Simulation summary

hexagonal perovskite Ta4Ba5O15 by r2SCAN -> modulus of elasticity in shear 67.2 GPa, elastic modulus 171 GPa, Poisson ratio 0.28, density 7.94 g/cm³, bulk modulus 126 GPa, universal elastic anisotropy (A_U) 0.48
Mg2Hg2Sr (I4/mmm, No. 139) by PBEsol -> volume per atom 25.8 Å^3/atom